Ga₂Zn₂Hf in Cmmm
functional: DFT (PBE)
shear elastic modulus: 50 GPa
Young's modulus E: 127 GPa

tau-MnAl in P4/mmm
functional: r2SCAN meta-GGA
shear elastic modulus: 83 GPa
Young's modulus E: 193 GPa

AgThSbO in P4/nmm
functional: r2SCAN meta-GGA
shear elastic modulus: 49 GPa
Young's modulus E: 126 GPa

Ag₂Pd₆B in P3̄m1
functional: r2SCAN meta-GGA
shear elastic modulus: 45 GPa
Young's modulus E: 123 GPa

TlRbBr₂ in R3̄m
functional: r2SCAN+rVV10
shear elastic modulus: 7 GPa
Young's modulus E: 19 GPa

ordered RhGe₀.₅Si₀.₅ in P2₁/m
functional: r2SCAN meta-GGA
shear elastic modulus: 81 GPa
Young's modulus E: 213 GPa

CdYbGe in P6̄2m
functional: r2SCAN meta-GGA
shear elastic modulus: 40.6 GPa
Young's modulus E: 100 GPa

GaCr₃N in P4̄m2
functional: r2SCAN meta-GGA
shear elastic modulus: 67.7 GPa
Young's modulus E: 173 GPa

ThSiTe in I4/mmm
functional: r2SCAN meta-GGA
shear elastic modulus: 44.1 GPa
Young's modulus E: 111 GPa

GdIr3Si2 in P6/mmm
functional: r2SCAN meta-GGA
shear elastic modulus: 126 GPa
Young's modulus E: 319 GPa

AlAuV in P6₃/mmc, no spin
functional: r2SCAN meta-GGA
shear elastic modulus: 45 GPa
Young's modulus E: 125 GPa

chromium titanium aluminum carbide in P6₃/mmc
functional: r2SCAN meta-GGA
shear elastic modulus: 135 GPa
Young's modulus E: 318 GPa
lab value: shear modulus 133 GPa (ceramic), Young's modulus 315 GPa (ceramic)

CaMgAu2 in Fm-3m
functional: r2SCAN meta-GGA
shear elastic modulus: 12 GPa
Young's modulus E: 34 GPa

L1₁-ordered CuPt
functional: DFT (PBE)
shear elastic modulus: 75 GPa
Young's modulus E: 200 GPa

poly(dicarbon monofluoride) in P3̄m1
functional: r2SCAN+rVV10
shear elastic modulus: 90 GPa
Young's modulus E: 219 GPa

BiNaKAs in P2₁/c
functional: r2SCAN+rVV10
shear elastic modulus: 9 GPa
Young's modulus E: 23 GPa

MnP-type palladium monosilicide
functional: r2SCAN meta-GGA
shear elastic modulus: 67 GPa
Young's modulus E: 176 GPa

FeBe4Si in F-43m
functional: DFT (PBE)
shear elastic modulus: 154 GPa
Young's modulus E: 358 GPa

Al₄NbSc in F4̄3m
functional: r2SCAN meta-GGA
shear elastic modulus: 103 GPa
Young's modulus E: 242 GPa

PdPt4Ga2Al in Pbam
functional: DFT (PBE)
shear elastic modulus: 43.4 GPa
Young's modulus E: 120 GPa

SrRu2P2 in I4/mmm
functional: r2SCAN meta-GGA
shear elastic modulus: 54 GPa
Young's modulus E: 136 GPa

Ir₃DyB₂ in P6/mmm
functional: r2SCAN meta-GGA
shear elastic modulus: 136 GPa
Young's modulus E: 348 GPa

BiCa₂TlO₆ in P2₁/c
functional: r2SCAN meta-GGA
shear elastic modulus: 49 GPa
Young's modulus E: 130 GPa

Sc₂CF₂ in P3̄m1
functional: r2SCAN+rVV10
shear elastic modulus: 64 GPa
Young's modulus E: 154 GPa